{"formula": "AuKS", "sg": "No. 63", "xc": "HSE06", "unit-cell volume [Å³]": 348.7, "number of formula units Z": 4}
{"formula": "InPO₄", "sg": "No. 62", "xc": "PBEsol", "cell volume (24 atoms) [Å³]": 299.3}